Calculated properties

LaPtIn4Ga2 [P4/mmm], -3% biaxial strain in the (001) plane | r2SCAN-L | computed band gap 0.00 eV
CsKSnO3 [C2/c, monoclinic] | r2SCAN meta-GGA | electrons per atom (filled shells, Sn 5p) 1.0 | band centre from the valence band top (filled shells, Sn 5p) -2.95 eV | electrons per atom (filled shells, O 2p) 5.1 | band centre from the valence band top (filled shells, O 2p) -1.51 eV
Pa2O3Br4 [C2/m, monoclinic] | HSE06 hybrid DFT | computed band gap 3.15 eV
Sn3PtS8 [P2/m, monoclinic], 2D sheet, 1 layer | HSE06+D3 | cleavage energy 0.23 J/m²
ordered Cd0.125Mg0.875O [P3m1, trigonal] | r2SCAN meta-GGA | volume 12.3 Å³ per atom
Na2SbO(OH)5 [P-1] | r2SCAN meta-GGA | energy above hull 0.0 meV/atom | cohesive energy 3.80 eV/atom | density 3.40 g/cm³ | formation energy with spin-orbit coupling -1.409 eV/atom
ThSiSe [I4/mmm, tetragonal], hole carriers | r2SCAN + SOC (remark: The undoped crystal's own electrons and holes change the coefficient by 10 μV/K or more up to 10²⁰ per cm³ at 300 K, up to 10²¹ at 600 K and up to 10²¹ at 900 K, and the second set's often at heavier doping and lower temperature too. Those values hang on the overlap, and on giving electrons and holes the same relaxation time. r2SCAN can close a real gap. HSE06 gives these bands no gap) | Seebeck coefficient at 900 K (doping 1e+18 per cm³) 24 μV/K | Seebeck coefficient at 900 K (doping 1e+19 per cm³) 24 μV/K | Seebeck coefficient at 900 K (doping 1e+21 per cm³) 46 μV/K
PbO2 [I4/m, tetragonal], -4.5% uniaxial strain along [110] | DFT (PBEsol) | lowest optical phonon at the zone centre (negative if imaginary) 45.18 cm⁻¹
Pb3MgS4 [P4/mmm] | MACE-MPA-0 (machine-learned potential) | volume 25.3 Å³ per atom
Na2AgSb [Cmcm, orthorhombic], at 300 K | r2SCAN+rVV10 | lattice thermal conductivity 1.4 W/(m K) | isotopically pure lattice thermal conductivity 1.4 W/(m K) | lattice thermal conductivity in 100 nm grains 1.1 W/(m K) | lattice thermal diffusivity 0.89 mm²/s | isochoric heat capacity 1.57 MJ/(m³ K) | heat capacity weighted anharmonic linewidth percent of frequency 3.8
Li2HgSnTeSe3 [Cm, monoclinic] | HSE06 hybrid DFT | computed band gap 1.45 eV
ZnSnAsP [R3m, rhombohedral], conduction-band electrons | HSE06 + SOC | Seebeck coefficient at 600 K (doping 1e+18 per cm³) -325 μV/K | Seebeck coefficient at 600 K (doping 1e+19 per cm³) -197 μV/K | Seebeck coefficient at 600 K (doping 1e+20 per cm³) -135 μV/K